First-principles data

When Cl4I2InNa3 (space group P-1) is calculated with r2SCAN, the unit-cell volume (Z = 1) is 295.0 Å³.
When LiMnS4Zr (space group Imma) is calculated with MACE-MPA-0 (machine-learned potential), the unit-cell volume (28 atoms) is 579.2 Å³.
We ran r2SCAN on SrLaAu2Sb2 (space group P-3m1) and found that its unit-cell volume (6 atoms) is 166.7 Å³.
When Ca3Hf3Al2C2 (space group P-4m2) is calculated with PBE, the unit-cell volume (10 atoms) is 205.5 Å³.
When As2MgNa2Zn (space group P-4m2) is calculated with GAM, the unit-cell volume is 142.8 Å³ and the number of atoms in the cell is 6.
When CoAs (space group P63/mmc) is calculated with PBEsol, the unit-cell volume (Z = 2) is 52.90 Å³.
We ran Stillinger-Weber (force field) on HgTe6Zn5 (space group Cm) and found that its unit-cell volume (Z = 2) is 700.8 Å³.
When Cd2Be3Te5 (space group I-4m2) is calculated with PBEsol, the unit-cell volume (Z = 2) is 531.1 Å³.
We ran r2SCAN on AlTe2Ti5 (space group I4/mcm) and found that its unit-cell volume (Z = 4) is 566.1 Å³ and its volume per atom is 17.69 Å³.
When As2CuSb (space group P21/c) is calculated with r2SCAN, the unit-cell volume is 387.5 Å³ and the number of atoms in the cell is 16.
We ran LDA on GeIn6Sr2 (space group P-3m1) and found that its unit-cell volume is 230.3 Å³ and its number of formula units Z is 1.
When Cd5SSe2Te2 (space group Cm) is calculated with PBEsol, the unit-cell volume is 592.4 Å³, the number of formula units Z is 2 and the volume per atom is 29.62 Å³.
When Hf3Au4Ge2 (space group P-62m) is calculated with r2SCAN, the unit-cell volume is 164.2 Å³, the number of atoms in the cell is 9 and the volume per atom is 18.24 Å³.
When BaSrTi2O6 (BST 50/50) (space group P4mm) is calculated with SevenNet-0 (machine-learned potential), the unit-cell volume (10 atoms) is 129.3 Å³.
When Cd2Mg2SSe3 (space group P3m1) is calculated with PBEsol, the unit-cell volume is 209.9 Å³ and the number of formula units Z is 1.
When AlB4Fe2V (space group Pmmm) is calculated with r2SCAN, the unit-cell volume (Z = 1) is 68.64 Å³.
We ran PBEsol on wurtzite boron monophosphide and found that its unit-cell volume is 46.32 Å³ and its number of atoms in the cell is 4.
When Rh3Ta2Y (space group P4/mmm) is calculated with PBEsol, the unit-cell volume (6 atoms) is 102.8 Å³ and the volume per atom is 17.13 Å³.
We ran PBEsol on InRh5Ta4 (space group P4/mmm) and found that its unit-cell volume (10 atoms) is 155.4 Å³.
We ran MACE-MPA-0 (machine-learned potential) on Pd3Co5Si8 (space group Cm) and found that its unit-cell volume (32 atoms) is 409.5 Å³ and its volume per atom is 12.80 Å³.
We ran PET-OMat-S (machine-learned potential) on Mg3CoO6 (space group R-3) and found that its unit-cell volume (hexagonal axes, 60 atoms) is 629.9 Å³.
When zinc-blende GeSi is calculated with PET-OMat-S (machine-learned potential), the unit-cell volume is 175.6 Å³, the number of formula units Z is 4 and the volume per atom is 21.95 Å³.
We ran vdW-DF-cx on SnO2 (tin(IV) oxide) (space group P42/nmc) and found that its unit-cell volume (6 atoms) is 70.29 Å³ and its volume per atom is 11.72 Å³.
When AlH5Na2 (space group C2/c) is calculated with r2SCAN, the unit-cell volume is 341.4 Å³ and the number of atoms in the cell is 32.